Simulation summary

| compound | space group | case | method | remark | result |
|---|---|---|---|---|---|
| α-Al2O3 | R-3c | Hf on Al's site | HSE | - | total spin moment for q = +1 0 μB; total spin moment for q = 0 1 μB; total spin moment for q = -1 0 μB |
| Ta2WFe | P4/mmm | - | r²SCAN+SOC | - | MAE/V 6.91 MJ/m³; magnetocrystalline anisotropy energy 2.7 meV per magnetic atom; μ₀H_K 85 T; magnetic hardness parameter κ 14.42; BH_max limit 8 kJ/m³; spin contribution to the magnetization 0.20 T |
| SrMg2SnGe | I4mm | - | r²SCAN | - | bulk modulus B 46 GPa |
| InNi2Si2 | I4/mmm | - | PET-OMat-S (machine-learned potential) | - | E_form -0.17 eV per atom |
| CsCuF6 | R-3 | - | MS1 | - | E_form -1.47 eV per atom |
| Zr10CoSb5 | I422 | - | r²SCAN | - | number of electrons in occupied 5p states per Sb atom 3.6; antimony 5p band centre (filled states only, Fermi level at zero) -3.72 eV |
| Sr3Ag2Sb4 | C2/m | - | r²SCAN+rVV10 | - | Ag-site Vzz 4.65 ×10²¹ V/m²; EFG asymmetry (Ag) 0.28 |
| titanium dioxide (110) (P42/mnm)/half-Heusler niobium iron antimonide (110) heterojunction | - | - | r²SCAN+rVV10 with HSE06 band edges | - | valence band lineup (TiO2 measured from NbFeSb) -2.55 eV; conduction band lineup (TiO2 measured from NbFeSb) -0.432 eV |
| AlN (aluminum nitride) | - | Mg–C complex (Mg_Al–C_N) | r²SCAN | - | metastable (3+/2+) CTL above the VBM 0.26 eV; metastable (2+/+) CTL above the VBM 0.12 eV; metastable (+/0) CTL above the VBM -0.01 eV |
| amorphous (SnO2)0.6(Ga2O3)0.176(HfO2)0.224 | - | - | r²SCAN | a learned potential made the glass | low-frequency dielectric constant 13.706 |
| WNi8 | I4/mmm | - | r²SCAN | - | logarithmic derivative of the magnetic moment with respect to volume 3.66; hydrostatic bulk modulus 240 GPa |
| Bi2Si3O9 | P63/m | - | r²SCAN | - | conduction-band Fröhlich electron–phonon coupling constant 3.08; electron polaron stabilization energy 192 meV; electron-polaron mass m_pol 1.9 mₑ; hole polaron coupling constant (Froehlich alpha) 4.40; hole-polaron binding energy Eb 282 meV; polaron mass for holes 6.1 mₑ |
| Ti4NbC4(310) slab | I4/m | - | r²SCAN | - | work function φ 4.03 eV |
| CaU2O6 | Immm | - | r²SCAN+U | - | mean Bader charge on calcium atoms 1.61 e; mean Bader charge on uranium atoms 2.87 e; mean Bader charge on oxygen atoms -1.22 e |
| Pd8Cu2Te | C2/m | - | r²SCAN | - | interband ε2 at 0.5 eV 102; interband ε2 at 0.75 eV 66; interband ε2 at 1 eV 46; interband ε2 at 1.25 eV 35; interband ε2 at 1.5 eV 30; interband ε2 at 2 eV 21 |
| UFeGa | P-62m | - | r²SCAN | - | (ρλ)_max (worst transport axis) 17.4 ×10⁻¹⁶ Ω m²; transport spin polarisation -46 % |
| Zn4TeSe2S | I-42m | at a temperature of 600 K | r²SCAN | - | force from third-order IFCs as % of that from second-order IFCs at classical thermal displacements 30; percentage contribution of four-phonon processes to the scattering of heat-carrying phonons 24; percentage contribution of tunneling to thermal conductivity 3 |
| Zr2FePd | P4/mmm | - | r²SCAN | - | length of lattice vector a 3.271 angstrom; c lattice constant 6.574 angstrom; crystal density 8.137 g/cm^3; avg. NN distance rNN 2.810 angstrom; average distance from Zr to its 13 nearest neighbors 2.991 angstrom |
| Mg4AgAu | C2/m | - | r²SCAN | - | mean Bader charge on magnesium atoms 1.42 e; mean Bader charge on silver atoms -2.61 e; mean Bader charge on gold atoms -3.08 e |
| NiCu2Al4 | I4/mmm | - | r²SCAN | - | average interband ε₂ between 800 and 2500 nm 14 |
| TiPdZnIn | F-43m | - | r²SCAN | - | density of electronic states at εF 0.49 per eV per atom |
| Mg2B24C | P-4n2 | H in an interstitial position, under the most favorable growth conditions for the defect | r²SCAN with HSE06 band edges | - | formation energy in the +1 charge state with the Fermi level at the valence band maximum 0.68 eV; formation energy in the 0 charge state with the Fermi level at the valence band maximum 3.03 eV; formation energy in the -1 charge state with the Fermi level at the valence band maximum 5.90 eV |
| CaLaAsSe | R3m | - | r²SCAN and r²SCAN+rVV10 | - | high-frequency relative permittivity 8.13; ionic dielectric constant 10.2; optical index n 2.85; birefringence 0.169; normal-incidence reflectivity from ε∞ 0.231; electronic part of the polarisability (αel) 18.8 Å³ per formula unit |
| Li5UO5 | C2/m | - | r²SCAN+U shifted to the HSE06 gap | - | lowest photon energy with direct absorption coefficient α_dir ≥ 1 μm⁻¹ 4.34 eV; computed E_onset − Eg 0.45 eV; lowest photon energy with direct absorption coefficient α_dir ≥ 10 μm⁻¹ 5.73 eV; α at 589 nm (direct transitions only) 0.00 per μm; ideal solar cell efficiency for a 0.5 μm thick absorber with direct absorption only 0.0 % |